Calculated properties

orthorhombic HfGe (Pnma, no. 62)
functional: DFT-PBEsol
Debye temperature derived from elastic moduli: 319.6 K

monoclinic AuRh2La2 (P2/m, no. 10)
functional: DFT-r2SCAN
Debye temperature derived from elastic moduli: 160.5 K

orthorhombic NiW2 (Cmmm, no. 65)
functional: DFT-PBEsol
Debye temperature derived from elastic moduli: 331.6 K

orthorhombic MoNb (Imma, no. 74)
functional: PET-OMAD-S (machine-learned potential)
Debye temperature derived from elastic moduli: 345.1 K
experiment: Nb0.5Mo0.5 (alloy, bcc, Im-3m): Debye temperature 380 K (calorimetric)